Computed values

Task: estimate the r2SCAN result for the scandium zirconium rhodium silicide Sc2ZrRh5Si2 (space group No. 127).
Answer: unscreened plasma energy of free electrons 4.10 eV, least unscreened plasma energy over polarisations 1.49 eV, lowest plasmon 18.23 eV, sunlight absorbed by an opaque piece 45 %, daylight through a 10 nm film 27 % and width of hyperbolic range 0.00 eV

Q: What does r2SCAN give for HfSbS (space group No. 12)?
A: The unscreened plasma energy of free electrons is 4.27 eV, the least unscreened plasma energy over polarisations is 1.64 eV, the lowest plasmon is 18.90 eV, the sunlight absorbed by an opaque piece is 50 %, the daylight through a 10 nm film is 33 % and the width of hyperbolic range is 0.70 eV.

Task: estimate the r2SCAN result for intermetallic CaPdZn4 (space group No. 216).
Answer: unscreened plasma energy of free electrons 1.67 eV, lowest plasmon 12.27 eV, interband onset 0.89 eV, plasmonic quality −ε1/ε2 at 633 nm 0.23, sunlight absorbed by an opaque piece 37 % and daylight through a 10 nm film 15 %

Task: estimate the r2SCAN result for La2Cu4ZnGe3 (space group P-4m2).
Answer: unscreened plasma energy of free electrons 4.47 eV, least unscreened plasma energy over polarisations 3.75 eV, lowest plasmon 14.16 eV, plasmonic quality −ε1/ε2 at 633 nm 0.05, sunlight absorbed by an opaque piece 43 % and daylight through a 10 nm film 32 %